Calculated properties

Formula  Space group  Method  Result
tetragonal Zn2Au4YCa  P4/mmm  DFT-r2SCAN  energy above the hull (EAH) 106 meV/atom; crystal binding energy relative to isolated atoms 3.44 eV atom⁻¹; DOS(EF) 0.40 per eV per atom; bare electronic specific heat coefficient γ 7.60 mJ/(mol K²); crystallographic density Dx 11.14 g/cc; formation enthalpy with spin-orbit coupling -0.583 eV atom⁻¹
orthorhombic Nb2B3  Cmcm  PBEsol+DMFT  electronic heat capacity coefficient 3.500 mJ/(mol K²)
monoclinic SnAu4Ag  C2/m  DFT-r2SCAN  energy above the hull (EAH) 53 meV/atom; crystal binding energy relative to isolated atoms 3.33 eV atom⁻¹; DOS(EF) 0.25 per eV per atom; bare electronic specific heat coefficient γ 3.48 mJ/(mol K²); crystallographic density Dx 15.28 g/cc; formation enthalpy with spin-orbit coupling -0.023 eV atom⁻¹
monoclinic SnCrSe3  P21/m  r2SCAN+rVV10  lattice vibrational entropy at 50 K 22.5 J/(mol K); lattice vibrational entropy at 100 K 67.0 J/(mol K); lattice vibrational entropy at 200 K 137.0 J/(mol K); lattice vibrational entropy at 298 K 183.0 J/(mol K); lattice vibrational entropy at 600 K 268.0 J/(mol K); lattice vibrational entropy at 1000 K 331.5 J/(mol K)